Sc4Zn3Al [R-3m]; r²SCAN; magnetic moment: 0.00 μB/formula unit
LiB28N28 [P-1]; r²SCAN+D4 (remark: the magnetic order is undecided); magnetic moment: 1.00 μB/formula unit